Simulation summary

Ru2HfGa (P4/mmm) by r2SCAN meta-GGA -> absorption cross section per unit volume of a small sphere in water from 400 to 700 nm 8.2 μm²/μm³, absorption cross section per unit volume of a small sphere in water from 700 to 1350 nm 7.7 μm²/μm³
AuInMgPt (F-43m) by r2SCAN meta-GGA (remark: metallic, and in good metals electrons carry most of the heat) -> Pugh's ductility index (B/G) 4.98, P-wave velocity V_P 3.56 km s⁻¹, transverse wave speed c_T 1.42 km s⁻¹, average elastic wave velocity v_m 1.61 km s⁻¹, Debye temperature θ_D 184 K, minimum lattice thermal conductivity κ_min 0.53 W/(m·K)
AlCl6MgRb (P-31c) by r2SCAN+rVV10 -> E_hull 53 meV atom⁻¹, energy of cohesion 3.68 eV atom⁻¹, calculated density 2.35 g/cc
YAlPAs (Cm) by DFT (PBEsol) -> V/N 22.6 Å3/atom
Cu6NbS8Ti (P-4m2) by r2SCAN meta-GGA -> Re ε_r at 633 nm wavelength 7.6, imaginary part of the dielectric function at 633 nm 0.85
Mo0.75W0.25Te2 on HfS2 by HSE06 with r2SCAN's spin-orbit shift (remark: unreliable, as it has next to no gap) -> calculated E_g(HfS2) 2.007 eV, calculated E_g(Mo0.75W0.25Te2) 1.328 eV
PtTm2 (Pnma) by r2SCAN meta-GGA -> Tm 5d orbital occupancy per atom 2.1, Tm 5d-band center vs. E_F (occupied states) -2.16 eV, Pt 5d orbital occupancy per atom 8.9, Pt 5d-band center vs. E_F (occupied states) -3.77 eV
LaN3O9 (P21/c) by r2SCAN+rVV10 -> E_hull 0.0 meV atom⁻¹, energy of cohesion 4.49 eV atom⁻¹, calculated density 3.05 g/cc
AuCScY2 (P4/mmm) by r2SCAN meta-GGA -> color coordinate L* 70, a* (CIELAB colour) 2, b* (CIELAB color) 1, colour coordinate C* (CIELAB) 2
CaCd3Te5Zn (R3m) by DFT (PBEsol) -> V/N 34.4 Å3/atom
Hf3N2Ta2Zr3 (Fmmm) by r2SCAN+SOC (remark: doubtful: it includes the strain energy of another functional's geometry) -> formation energy from the elements -0.75 eV atom⁻¹
ZrRuAl3 (Pm-3m) by r2SCAN meta-GGA -> average Bader volume per Zr atom 15.3 Å^3, average Bader volume per Ru atom 32.1 Å^3, average Bader volume per Al atom 11.4 Å^3